Calculated properties

tetrataenite (NiFe) by DFT (PBEsol) → unit cell volume 21.51 Å³, number of formula units Z 1, volume per atom 10.75 Å³
LaRu3Si2 (space group #191) by SevenNet-l3i5 (machine-learned potential) → unit cell volume 101.7 Å³, number of formula units Z 1, volume per atom 16.95 Å³
KNaTl2I4 (space group P2/m) by r2SCAN+rVV10 → unit cell volume 321.2 Å³, number of atoms in the cell 8
BaMgSe2 (space group #63) by SOGGA → unit cell volume (Z = 4) 456.6 Å³